Simulation summary

crystal; space group; method; DOS(E_F) [per eV per atom]
Ni2CuSi4; R-3m; r²SCAN; 0.23
Mn2Al13; P-1; r²SCAN; 0.37
MgCu4P3; P4/mmm; r²SCAN; 0.20
Ba4AuGa; C2/c; r²SCAN; 0.80
Mg6Cu2Al; Immm; r²SCAN; 0.31
CoNiPd3; P21/m; r²SCAN; 0.91
Ni8Bi8SI; P4; r²SCAN; 0.52
Ti4Mn3Cu; P4/mmm; r²SCAN; 0.84
Pb2MgFeO6; R3; r2SCAN+U; 0.048
Ni4IrPt3; C2/m; r²SCAN; 0.98
L12 FeNi3; Pm-3m; r²SCAN; 0.61
Mg2Rh4AlGe; P4/mmm; r²SCAN; 0.19
Rh4SiP; R-3m; r²SCAN; 0.44
Co2Ir3Pt2; Cmmm; r²SCAN; 0.91
Ho6MnTe2; P-62m; r2SCAN+rVV10; 0.48
Mo6Ga31; P-1; r²SCAN; 0.30
Gd3MgPdCd2Ga2; Amm2; r²SCAN; 0.51
Mo2Ir5Pd; Amm2; r²SCAN; 0.65
Yb3Rh4Ge13; Pm-3n; r²SCAN; 0.54
Y6ZnSe3S2; C2/m; r²SCAN; 0.32
Zr3Co2Pd; P4/mmm; r²SCAN; 0.68
Ca3MgAu6Ge4; Imm2; r²SCAN; 0.22
CeAuAl; Pnma; r²SCAN; 0.95
Sc3PdPt2In3; P-62m; r²SCAN; 0.64